With r2SCAN, we obtain for NaLaZr2O6 (Imm2) a ρ of 5.41 g/cc, an energy above the convex hull of competing phases of 42 meV per atom and a cohesive energy of 6.80 eV atom⁻¹.
Calculations on AgInP2Se6 (P-31c) with HSE06 yield a calculated minimum direct energy gap of 1.58 eV.
With r2SCAN+rVV10, we obtain for LuOI (Pnma) a bulk modulus K of 44 GPa.
With HSEsol, we obtain for the (001) surface of hafnium germanate (P2/c) (4.9 Å thick layer) a calculated band gap of 4.3 eV.